[HSE06 hybrid DFT] AlAgK2As2 (space group Cmce, no. 64): net moment = 0.00 μB/formula unit
[r2SCAN meta-GGA] MgHf2N3 (space group Immm): net moment = 0.00 μB/formula unit
[r2SCAN meta-GGA] 1T-MnSe2 (remark: the magnetic order is undecided): net moment = 3.0 μB/formula unit
[r2SCAN meta-GGA] GaPtSi2 (space group C2/m, no. 12): net moment = 0.00 μB/formula unit
[r2SCAN+rVV10] Rb2(OH)I (space group P4mm): net moment = 0.00 μB/formula unit
[r2SCAN meta-GGA] NiMnGe (space group P-62m, no. 189) (remark: the magnetic order is undecided): net moment = 3.5 μB/formula unit
[r2SCAN meta-GGA] Ir2Sc3Ca4O4 (space group I4/mmm, no. 139): net moment = 0.00 μB/formula unit
[DFT (PBEsol)] Gd2Rh6BC (space group Fm-3m) (remark: another spin order may be lower): net moment = 13.93 μB/formula unit
[r2SCAN meta-GGA] rutile-type MnF2: net moment = 0.00 μB/formula unit
[MS-B86bl] Al8Ni4Co2RuIr (space group Fmm2, no. 42) (remark: doubtful; another spin order may be lower): net moment = 2.39 μB/formula unit
[r2SCAN meta-GGA] SrTa2O6 (space group Imma): net moment = 0.00 μB/formula unit
[r2SCAN meta-GGA] TaSi (space group Pnma, no. 62): net moment = 0.00 μB/formula unit
[r2SCANh] Zr3Mo8SiO32 (space group C2): net moment = 0.00 μB/formula unit
[r2SCAN meta-GGA] Sn6Pt2Ni (space group I4/mmm, no. 139): net moment = 0.00 μB/formula unit
[r2SCAN+rVV10] Mg2GeSe4 (space group I-4, no. 82): net moment = 0.00 μB/formula unit
[r2SCAN+rVV10] SnPbS2 (space group Pmc2_1, no. 26): net moment = 0.00 μB/formula unit
[r2SCAN+U+rVV10] RbFeCl4 (space group Cmcm): net moment = 0.00 μB/formula unit
[r2SCAN meta-GGA] Pt3Cu (space group Cmmm): net moment = 0.00 μB/formula unit
[r2SCAN+U+rVV10] Co2TlCsBr6 (space group C2/c, no. 15): net moment = 0.00 μB/formula unit
[r2SCAN meta-GGA] VLiCs2O4 (space group Cmc2_1, no. 36): net moment = 0.00 μB/formula unit
[r2SCAN meta-GGA] V6Si5 (space group Ibam, no. 72): net moment = 1.31 μB/formula unit
[r2SCAN meta-GGA] Al3PdNiCoZr3 (space group P-6, no. 174): net moment = 0.00 μB/formula unit
[DFT (PBE)] NiPtCoFe (space group P4mm, no. 99) (remark: another spin order may be lower): net moment = 5.57 μB/formula unit
[vdW-DF3-opt2] BaSn2As2 (space group R-3m): net moment = 0.00 μB/formula unit
[r2SCAN+rVV10] GeSi3C4 (space group P-43m, no. 215): net moment = 0.00 μB/formula unit
[r2SCAN meta-GGA] calcite-type GaBO3: net moment = 0.00 μB/formula unit
[DFT (PBEsol)] PtFe2 (space group I4/mmm, no. 139): net moment = 5.93 μB/formula unit
[optB88-vdW] NiClI (space group R3m, no. 160) (remark: other calculations of this phase find no net moment): net moment = 2.00 μB/formula unit
[HSE06 hybrid DFT] GaBeB3O7 (space group P2_1/m, no. 11): net moment = 0.00 μB/formula unit
[DFT (PBE)] Al4ZnLiNi4Fe2 (space group Pm, no. 6) (remark: another spin order may be lower): net moment = 1.13 μB/formula unit
[r2SCAN+rVV10] Re2SeTe3 (space group P3m1, no. 156) (remark: another spin order may be lower): net moment = 1.79 μB/formula unit
[r2SCAN+rVV10] La3Co2TlSn6 (space group Cmmm) (remark: the magnetic order is undecided): net moment = 1.59 μB/formula unit